Simulation summary

Cu₂CoSnS₄ in I4̄2m, #121 by PET-OMat-S (machine-learned potential) (remark: not the ground state) -> cell volume V (Z = 2) 316.2 Å³